Computed values

Ag₁₅Co₁₅In₂Sb₂O₃₈ (space group P3, #143)
functional: r²SCAN+U+rVV10
barrier to sliding: 2.13 meV/Å²

InSn₆Te₈ (space group R3̄, #148)
functional: r²SCAN+rVV10
barrier to sliding: 9.23 meV/Å²
barrier to sliding, at the harder gap if there are two: 9.23 meV/Å²

AlSe (space group R3m, #160)
functional: r²SCAN+rVV10
barrier to sliding: 1.05 meV/Å²
barrier to sliding, at the harder gap if there are two: 1.05 meV/Å²

paraguanajuatite (Bi₂Se₃)
functional: r²SCAN+rVV10
barrier to sliding: 2.60 meV/Å²
barrier to sliding, at the harder gap if there are two: 2.60 meV/Å²

PdRh₂Nb₄Se₁₂ (space group C2/m, #12)
functional: r²SCAN+rVV10
barrier to sliding: 4.57 meV/Å²
barrier to sliding, at the harder gap if there are two: 4.57 meV/Å²

HfTe₂ (space group P3̄c1, #165)
functional: r²SCAN+D4
barrier to sliding: 0.18 meV/Å²
barrier to sliding, at the harder gap if there are two: 0.18 meV/Å²